Computed values

r²SCAN with spin-orbit coupling, by independent particles and with the shift to HSE06's gap, where absorption reaches 1 per μm run on orthorhombic BiVO4 (bismuth vanadate) in Pbcn, no. 60, gap: HSE06, wavelength: 589, thickness: 500 finished: photon energy at which absorption reaches 1 per μm with spin-orbit coupling = 3.57 eV